Y5MgCu4 [P4/mmm], (101) surface, ending in half a plane of YMg over Y by DFT-r2SCAN -> direction-averaged surface stress (tensile positive) 0.7 N/m
wurtzite magnesium telluride [P6_3mc], (11-20)-oriented surface, outermost layer MgTe, subsurface MgTe by r²SCAN+rVV10 -> direction-averaged surface stress (tensile positive) 0.3 N/m
infinite-layer CuCaO2, (1 1 2)-oriented surface, outermost layer a half-occupied layer of O, subsurface CaCu by DFT-r2SCAN -> direction-averaged surface stress (tensile positive) -0.3 N/m
δ-Ga3Ni5, (0 1 0)-oriented surface, outermost layer a half-occupied layer of Ni, subsurface Ga by DFT-r2SCAN -> direction-averaged surface stress (tensile positive) 2.1 N/m